Calculations on Ca2MgGe2O7 (P-421m) with r2SCAN yield a ρ$_{calc}$ of 3.67 g/cm³, an energy above the convex hull of competing phases of 54 meV/atom and a cohesive energy per atom of 5.37 eV/atom.
With r2SCAN, we obtain for TaNbOs$_{6}$C$_{2}$ (P4/mmm, No. 123) a ρ$_{calc}$ of 17.88 g/cm³, an energy above the convex hull of competing phases of 458 meV/atom, a cohesive energy per atom of 7.59 eV/atom and a density of states at the Fermi level of 0.54 per eV per atom.